Simulation summary

According to HSE06+D3, SnHf₂S₆ [P3̄m1] has a unit cell volume of 206.5 Å³, a number of atoms in the cell of 9 and a volume per atom of 22.94 Å³.

At the DFT-r2SCAN level, Co₂LaB₂ [I4/mmm] shows a unit cell volume of 131.8 Å³, a number of atoms in the cell of 10 and a volume per atom of 13.18 Å³.

According to DFT-r2SCAN, TiCu₂BaS₄ [I222] has a volume of the conventional unit cell of 369.6 Å³, a number of atoms in the cell of 16 and a volume per atom of 23.10 Å³.

According to DFT-r2SCAN, Sc5Ni2Pd [I4/mcm] has a cell volume V of 599.4 Å³ and a number of atoms in the cell of 32.

At the DFT-PBE level, Cu₂MgO₃ [P3m1] shows a unit cell volume of 142.7 Å³ and a number of formula units Z of 2.

At the DFT-r2SCAN level, Ga5Si [Pmma] shows a volume of the conventional unit cell of 1323 Å³ and a number of atoms in the cell of 72.

At the PET-OMAD-S (machine-learned potential) level, NbBaSb₂ [R3̄m] shows a unit cell volume (hexagonal axes, Z = 3) of 345.5 Å³.

According to DFT-r2SCAN, MgCaSe₂ [R3̄m] has a unit cell volume (hexagonal axes) of 277.7 Å³, a number of atoms in the cell of 12 and a volume per atom of 23.14 Å³.

At the r²SCAN+SOC level, Cu₂Ru₂YC [P4/mmm] shows a unit cell volume of 86.48 Å³ and a number of formula units Z of 1.

According to DFT-r2SCAN, SnGa₃Ni₃ [P3̄m1] has a cell volume (14 atoms) of 208.3 Å³.

According to rVV10, CSe2 [Pbcn] has a volume of the unit cell of 342.8 Å³ and a number of atoms in the cell of 12.

According to DFT-HSE06, AlCoRuW [Pmmm] has a conventional cell volume (Z = 1) of 54.42 Å³ and a volume per atom of 13.60 Å³.